DFT results

r²SCAN+rVV10 run on Ba2 Bi1 I1 O3 (R-3) finished: net magnetic moment = 0.00 μB per formula unit
DFT-r2SCAN run on La1 Mg1 N3 Ti1 (Cc) finished: magnetic moment = 0.00 μB per formula unit
r²SCAN+U run on Ce2 O12 W3 (C2/c) finished: total magnetic moment = 2.00 μB per formula unit
DFT-r2SCAN run on cubic perovskite LaFeO3 (remark: another spin order may be lower) finished: net moment = 4.14 μB per formula unit
DFT-r2SCAN run on CaCePd2P2 (P-3m1) finished: total spin moment per formula unit = 0.00 μB
DFT-r2SCAN run on Ge3 Mn1 Re1 (P-4c2) finished: magnetic moment per formula unit = 2.0 μB
DFT-r2SCAN run on Br5 Cs2 Nb1 O1 (I4mm) finished: net moment = 0.00 μB/formula unit
r²SCANh run on Bi24ScGa7O48 (Cm) finished: magnetic moment = 0.00 μB per formula unit
DFT-r2SCAN run on Ir1 Re3 Y2 (R-3m) finished: net magnetic moment = 0.00 μB/formula unit
DFT-r2SCAN run on TlVO3 (C2/c) finished: net moment = 0.00 μB per formula unit
DFT-r2SCAN run on CeIr3B2 (P6/mmm) finished: magnetic moment = 0.86 μB/formula unit
DFT-PBE run on Mn1 O6 Sn1 Ti2 (R3) (remark: another spin order may be lower) finished: net magnetic moment = 5.0 μB/formula unit
DFT-PBEsol run on Nb1 O4 Ti2 (I4/mmm) finished: total magnetic moment = 0.00 μB/formula unit
DFT-r2SCAN run on Al3 La1 Mg1 (I-4m2) finished: net moment = 0.00 μB/formula unit
DFT-PBE run on Al1 B2 Mn2 Y2 (C2/c) finished: total magnetic moment = 0.00 μB/formula unit
DFT-r2SCAN run on Ce1 H7 Mg2 (P41212) finished: total magnetic moment per formula unit = 1.0 μB
DFT-HSE06 run on Li2Se2 (P-1) finished: magnetic moment = 0.00 μB per formula unit
DFT-r2SCAN run on α-BiTaO4 finished: net magnetic moment per formula unit = 0.00 μB
r²SCAN+rVV10 run on Br1 I1 O4 Ta2 (Amm2) finished: total spin moment = 0.00 μB/formula unit
DFT-PBEsol run on Fe4CoGe2 (R-3m) finished: magnetic moment = 8.53 μB per formula unit
r²SCAN+U run on Mg1 Mn3 Ni1 O8 (R-3m) finished: total magnetic moment per formula unit = 7.00 μB
DFT-r2SCAN run on Al1 In1 S6 Si2 (R3) finished: net magnetic moment = 0.00 μB/formula unit
DFT-PBE run on Fe1 Na1 O3 (Fd-3m) finished: total magnetic moment = 3.0 μB per formula unit
DFT-r2SCAN run on Be1 Os2 Si1 V4 (C2) finished: net moment = 0.00 μB/formula unit
HSEsol run on Co10 Fe1 Ni1 (Pmm2) (remark: another spin order may be lower) finished: net magnetic moment = 21.89 μB/formula unit
LDA+U run on Sr2MnFeO6 (P4/mmm) (remark: other calculations of this phase find no net moment) finished: magnetic moment = 7.19 μB per formula unit
DFT-r2SCAN run on Cu2 Li1 S2 (I-42d) finished: total spin moment per formula unit = 0.00 μB
r²SCAN+rVV10 run on Cd1 Ga2 P4 Sn1 (I-4) finished: net magnetic moment = 0.00 μB/formula unit
DFT-r2SCAN run on O3 Ra1 Zr1 (Pm-3m) finished: magnetic moment = 0.00 μB per formula unit
r²SCAN+U run on Ni4 O8 Zn1 (R-3m) finished: magnetic moment per formula unit = 0.00 μB
DFT-r2SCAN run on PbO (P4/nmm) finished: total magnetic moment per formula unit = 0.00 μB
DFT-r2SCAN run on B1 Li3 N2 (P-3m1) finished: net magnetic moment = 0.00 μB per formula unit